DFT results

r2SCAN+rVV10 shifted to the HSE06 gap predicts that Ce1 K1 S1 Se1 (R3m) has a long-wavelength index of refraction of 2.03, a high-frequency dielectric constant of 4.12, a n at 589 nm of 2.09, an optical anisotropy Δn in the long-wavelength limit of 0.092, a refractive-index anisotropy at 589 nm of 0.111 and a νd of 22.